Simulation summary

We ran r²SCAN on Cd3Se4Zn (space group I-42m) and found that its cell volume V is 434.8 Å³ and its number of formula units Z is 2.